DFT results

[DFT (LDA)] Li2FeNi3O8 (R-3m): volume of the unit cell (hexagonal axes) = 371.0 Å³, number of atoms in the cell = 42
[r2SCAN+rVV10] Mg(CF4)3(PF6)2 (P1): volume of the unit cell (Z = 1) = 399.0 Å³, volume per atom = 13.30 Å³
[MACE-MPA-0 (machine-learned potential)] HfZr7C4N (R3m): volume of the unit cell (hexagonal axes) = 610.9 Å³, number of formula units Z = 3
[DFT-PBEsol] ScZrN2 (P63/mmc): volume of the unit cell = 91.44 Å³, number of atoms in the cell = 8
[r2SCAN+D4] Bi3FeMo2O12 (C2/c): volume of the unit cell = 984.2 Å³, number of atoms in the cell = 72
[DFT-PBE] GaAlPSb (P3m1): volume of the unit cell (4 atoms) = 100.3 Å³, volume per atom = 25.08 Å³
[DFT (r2SCAN)] Ca6Y7Sb3O24 (P-1): volume of the unit cell (40 atoms) = 534.0 Å³
[DFT (r2SCAN)] monoclinic V6C5 (C2/m): volume of the unit cell (Z = 2) = 213.2 Å³, volume per atom = 9.690 Å³
[SevenNet-l3i5 (machine-learned potential)] β-Ti: volume of the unit cell (2 atoms) = 34.36 Å³
[r2SCAN+U] monoclinic NaNiO2: volume of the unit cell = 78.64 Å³, number of atoms in the cell = 8
[DFT (r2SCAN)] Sm2Te4O11 (C2/c): volume of the unit cell = 1026 Å³, number of atoms in the cell = 68, volume per atom = 15.09 Å³
[DFT (r2SCAN)] ZnCo3Fe8O16 (P-4m2): volume of the unit cell = 296.2 Å³, number of atoms in the cell = 28